According to r2SCAN, with independent particles, HfCo2B2 (I4/mmm, tetragonal) has a film k at 193 nm of 1.70, a n_film(193 nm) of 2.09 and a thickness for OD 3 at 193 nm of 62 nm.
According to r2SCAN, with independent particles, ScRe2B4 (Immm) has a film k at 193 nm of 2.03, a n_film(193 nm) of 1.93 and a thickness for OD 3 at 193 nm of 52 nm.